First-principles data

Cd2SSe (P3m1)
functional: PBEsol
volume of the unit cell: 105.9 Å³
number of formula units Z: 1